First-principles data

InSbSe$_3$ (R3m)
functional: MACE-MPA-0+D3(BJ) (machine-learned potential)
cell volume (hexagonal axes): 383.2 Å³
number of formula units Z: 3

Cs$_4$PtPd (R-3m)
functional: PBEsol
cell volume (hexagonal axes): 782.1 Å³
number of formula units Z: 3